Calculated properties

* Eu3Ag2 intermetallic (space group P4/mbm), (110) surface, terminated by half a layer of Eu, with Eu beneath: r2SCAN meta-GGA local magnetic moment of the topmost Eu atoms 7.04 μB
* (010)-oriented wurtzite-stannite Cu2MnSiS4 surface, terminated by 2 S, with 2 Cu beneath: r2SCAN meta-GGA local magnetic moment of the topmost Mn atoms 4.18 μB
* SrCr2As2 (strontium chromium arsenide) (space group I4/mmm), (001) surface, terminated by half a layer of Sr, with As beneath: r2SCAN meta-GGA local magnetic moment of the topmost Cr atoms 3.14 μB
* RbYbO2 (rubidium ytterbium oxide) (space group R-3m), (10-14) surface, O-terminated, with RbYb beneath: r2SCAN meta-GGA local magnetic moment of the topmost Yb atoms 0.88 μB
* NiGa2S4 (nickel gallium sulfide) (space group P-3m1), (0001) surface, S-terminated, with Ga beneath: r2SCAN+rVV10 local magnetic moment of the topmost Ni atoms 1.41 μB
* Sr3CuFe2O8 (strontium copper iron oxide) (space group Pmmm), (001) surface, terminated by half a layer of CuO, with O beneath: r2SCAN meta-GGA local magnetic moment of the topmost Fe atoms 3.05 μB
* Fe2Co3Ge (iron cobalt germanide) (space group P-3m1), (10-10) surface, terminated by half a layer of CoGe, with FeCo beneath: r2SCAN meta-GGA local magnetic moment of the topmost Co atoms 1.88 μB, local magnetic moment of the topmost Fe atoms 3.14 μB
* U2PtC2 (space group I4/mmm), (110) surface, ending in U2PtC2 over U2PtC2: r2SCAN meta-GGA local magnetic moment of the topmost U atoms 1.52 μB
* MgZnCoF6 (magnesium zinc cobalt fluoride) (space group P-31c), (10-10) surface, terminated by ZnF2 (out of ZnCoF4), with CoF2 (out of ZnCoF4) and Mg2F4 beneath: r2SCAN+U local magnetic moment of the topmost Co atoms 2.64 μB
* (11-1)-oriented monoclinic CuF2 surface, F-terminated, with F and 2 Cu beneath: r2SCAN meta-GGA local magnetic moment of the topmost Cu atoms 0.74 μB
* SrCuV2O7 (space group Pnma), (100) surface, ending in Sr over 2 O: r2SCAN meta-GGA local magnetic moment of the topmost Cu atoms 0.68 μB
* (001)-oriented Ag2CuP4O12 surface (space group C2/c), terminated by Ag (out of AgPO2), with O, O, P, O, PO2 (out of AgPO2), CuO2 and AgPO2 beneath: r2SCAN meta-GGA local magnetic moment of the topmost Cu atoms 0.73 μB
* W6Fe7 (space group R-3m), (01-12) surface, ending in W2Fe2 over Fe: r2SCAN meta-GGA local magnetic moment of the topmost Fe atoms 2.93 μB
* (010)-oriented Tutton salt Tl2Cu(SeO4)2·6H2O surface, O-terminated, with H beneath: r2SCAN meta-GGA local magnetic moment of the topmost Cu atoms 0.74 μB
* ScVPt2Sn2 intermetallic (space group Pmn21), (010) surface, VPtSn-terminated, with Pt beneath: r2SCAN meta-GGA local magnetic moment of the topmost V atoms 2.24 μB
* BaLa2NiO5 (barium lanthanum nickel oxide) (space group Immm), (011) surface, terminated by half a layer of Ba, with O beneath: r2SCAN+U local magnetic moment of the topmost Ni atoms 1.60 μB
* HfFeP (space group Pnma), (001) surface, ending in Fe over P: r2SCAN meta-GGA local magnetic moment of the topmost Fe atoms 2.76 μB
* Ba2Ir3O9 (space group I23), (100) surface, ending in half a plane of Ba over half a plane of O, half a plane of O, half a plane of Ba and IrO2: r2SCAN meta-GGA local magnetic moment of the topmost Ir atoms 0.17 μB
* V6MnGa intermetallic (space group Pm-3), (110) surface, terminated by half a layer of V, with 2 V and MnGa beneath: r2SCAN meta-GGA local magnetic moment of the topmost V atoms 1.25 μB
* CoNi8 intermetallic (space group I4/mmm), (100) surface, terminated by half a layer of CoNi2, with 3 Ni beneath: r2SCAN meta-GGA local magnetic moment of the topmost Co atoms 2.07 μB, local magnetic moment of the topmost Ni atoms 0.84 μB
* κ-Co3AlC (space group Pm-3m), (110) surface, ending in half a plane of Co over CoAlC: r2SCAN meta-GGA local magnetic moment of the topmost Co atoms 1.66 μB
* SrCaCoF7 (strontium calcium cobalt fluoride) (space group Pnma), (100) surface, F-terminated, with CaF4 beneath: r2SCAN+U local magnetic moment of the topmost Co atoms 3.05 μB